PBE+U run on HCrO₂ (No. 87) (remark: another spin order may be lower) finished: magnetic moment per formula unit = 3.0 μB
r²SCAN run on Na₄Cr₂O₈·3H₂O (No. 43) finished: magnetic moment per formula unit = 0.00 μB
r²SCAN run on LaNi5H6 (P3m1) (remark: the magnetic order is undecided) finished: magnetic moment per formula unit = 0.93 μB
r²SCAN run on Ca₆TaO₈ (No. 225) finished: magnetic moment per formula unit = 0.24 μB
GAM run on MgNi₂O₃ (No. 12) (remark: another spin order may be lower) finished: magnetic moment per formula unit = 4.00 μB
r²SCAN run on CsRb₂YF₆ (No. 146) finished: magnetic moment per formula unit = 0.00 μB
r2SCAN+rVV10 run on delta3-MoN finished: magnetic moment per formula unit = 0.00 μB
r2SCAN0 run on BaMn₂P₂ (No. 139) (remark: in its own antiferromagnetic order) finished: magnetic moment per formula unit = 0.00 μB
r2SCAN+rVV10 run on Ac₂SnTe₄Se₃ (No. 63) finished: magnetic moment per formula unit = 0.00 μB
r²SCAN run on ZnMoO₄ (No. 13) finished: magnetic moment per formula unit = 0.00 μB
HSE06 run on KLuZnSe₃ (No. 63) finished: magnetic moment per formula unit = 0.00 μB
r²SCAN run on cubic SrF₂ (No. 225) finished: magnetic moment per formula unit = 0.00 μB